[r²SCAN] Ca1 O6 V2 (space group I4/mmm, no. 139): unit cell volume = 233.5 Å³, number of atoms in the cell = 18
[r²SCAN+rVV10] Br6 Na2 Pd1 (space group C2/m, no. 12): unit cell volume = 515.0 Å³, number of atoms in the cell = 18